Compound & Theory & Remark & Result \\
\hline
KF(100) [Fm$\bar{3}$m]/AlInP$_2$(001) [P$\bar{4}$m2] [zincblende (100)] interface & r²SCAN+rVV10 & - & work of separation 0.466 J/m²; shortest distance across the interface 2.26 angstrom; interface dipole potential -2.33 eV \\
P63mc InN(11-20) on I4/m Ba2CaWO6(001) & r²SCAN+rVV10 & - & work of separation 1.87 J/m²; shortest distance across the interface 2.02 angstrom; interface dipole potential 1.09 eV \\
Pmc21 AlGaN2(100) [wurtzite (11-20)] on Pna21 ZnGeN2(010) & r²SCAN+rVV10 & - & work of separation 4.56 J/m²; shortest distance across the interface 1.86 angstrom; interface dipole potential -0.69 eV \\
P2/c LuTaO4(010) on C2/c Nb2O5(111) & r²SCAN+rVV10 & - & work of separation 1.12 J/m²; shortest distance across the interface 1.97 angstrom; interface dipole potential 0.34 eV \\
MgF$_2$(110) [P4$_2$/mnm]/MgAl$_2$C$_2$(0001) [P$\bar{3}$m1] interface & r²SCAN+rVV10 & - & work of separation 0.666 J/m²; shortest distance across the interface 1.95 angstrom; interface dipole potential -0.117 eV \\
HfO$_2$(100) [P4$_2$/nmc]/Cr$_2$O$_3$(01$\bar{1}$2) [R$\bar{3}$c] interface, coincidence cell 2 & r²SCAN+rVV10 & - & work of separation 2.24 J/m²; shortest distance across the interface 1.93 angstrom; interface dipole potential -0.687 eV \\
TiSi$_2$(111) [Fddd]/TiW(110) [Fd$\bar{3}$m] [bcc (110)] interface & r²SCAN+rVV10 & - & work of separation 3.79 J/m²; shortest distance across the interface 2.37 angstrom; Φ(TiSi$_2$) − Φ(TiW) -0.03 eV \\
Ta$_2$Se(001) [P4/nmm]/TiO$_2$(100) [P4$_2$/mnm] interface & r²SCAN+rVV10 & this method failed a lab check: work of separation & work of separation 0.36 J/m² \\
BaHfN$_2$(001) [P4/nmm]/SrZrO$_3$(010) [Pnma] interface & r²SCAN+rVV10 & - & work of separation 2.78 J/m²; shortest distance across the interface 2.24 angstrom; interface dipole potential -2.49 eV \\
Nb(110) [Im$\bar{3}$m]/ZnGeAs$_2$(110) [I$\bar{4}$2d] interface & r²SCAN+rVV10 & this method failed a lab check: work of separation & work of separation 2.80 J/m² \\
Na(100) [Im$\bar{3}$m]/NbB$_2$(10$\bar{1}$1) [P6/mmm] interface & r²SCAN+rVV10 & - & work of separation 1.16 J/m²; shortest distance across the interface 2.58 angstrom; Φ(Na) − Φ(NbB$_2$) -1.76 eV \\
Fm-3m BaSe(100) on R-3m RbLaSe2(10-14) & r²SCAN+rVV10 & - & work of separation 0.835 J/m²; shortest distance across the interface 3.11 angstrom; interface dipole potential -0.344 eV \\